First-principles data

C5H4N2O5Sr (space group P21/c) by r2SCAN+rVV10 → shear modulus G 21.8 GPa, Young's modulus of elasticity 57.2 GPa, Poisson's ratio 0.31, density 2.61 g/cm^3, incompressibility K 47.0 GPa, universal anisotropic index 2.1
BiPdS (bismuth palladium sulfide) (space group P213) by r²SCAN → shear modulus G 32.7 GPa, Young's modulus of elasticity 87.6 GPa, Poisson's ratio 0.34, density 9.03 g/cm^3, incompressibility K 91.1 GPa, universal anisotropic index 0.14
Pd12Cu3Au (space group P4/mmm) by r²SCAN → shear modulus G 50.1 GPa, Young's modulus of elasticity 137 GPa, Poisson's ratio 0.37, density 11.9 g/cm^3, incompressibility K 179 GPa, universal anisotropic index 1.1
BaCa2SbAs (space group P4mm) by r2SCAN+rVV10 → shear modulus G 9.5 GPa, Young's modulus of elasticity 25.6 GPa, Poisson's ratio 0.35, density 3.49 g/cm^3, incompressibility K 27.3 GPa, universal anisotropic index 2.8
Zr6GeSi (space group P-4) by r²SCAN → shear modulus G 57 GPa, Young's modulus of elasticity 146 GPa
intermetallic Sc3Co2IrSn3 (space group P-62m) by r²SCAN → shear modulus G 54.0 GPa, Young's modulus of elasticity 139 GPa, Poisson's ratio 0.29, density 8.01 g/cm^3, incompressibility K 106 GPa, universal anisotropic index 0.96
Ba3B2Se6 (space group C2/m) by r2SCAN+rVV10 → shear modulus G 10.6 GPa, Young's modulus of elasticity 28.4 GPa, Poisson's ratio 0.34, density 4.63 g/cm^3, incompressibility K 28.4 GPa, universal anisotropic index 3.4
UNiAs2 (uranium nickel arsenide) (space group P4/nmm) by r²SCAN → shear modulus G 42 GPa